Calculated properties

## (001)-oriented V$_{2}$MnRu surface [No. 123], terminated by half a layer of Ru, with V beneath
DFT-r2SCAN results
sphere-integrated magnetisation of the outermost ruthenium atoms: 0.59 μB
sphere-integrated magnetisation of the outermost vanadium atoms: 1.49 μB
sphere-integrated magnetisation of the outermost manganese atoms: 2.78 μB

## (20$\bar{1}$)-oriented MnTe$_{2}$S$_{6}$ surface [No. 12], terminated by 2 S, with S beneath
r2SCAN+rVV10 results
sphere-integrated magnetisation of the outermost manganese atoms: 2.92 μB

## Sr3Ru2O7 [Ccce], (010) surface, ending in O over Sr
DFT-r2SCAN results
sphere-integrated magnetisation of the outermost ruthenium atoms: 1.12 μB

## (110)-oriented cubic perovskite LaCrO$_{3}$ surface, terminated by half a layer of O, with LaCrO beneath
r2SCAN+U results
sphere-integrated magnetisation of the outermost chromium atoms: 2.25 μB

## Mn2Fe(CN)6 [P-31m], (10-11) surface, ending in half a plane of N over C, half a plane of N and MnC
DFT-r2SCAN results
sphere-integrated magnetisation of the outermost manganese atoms: 3.92 μB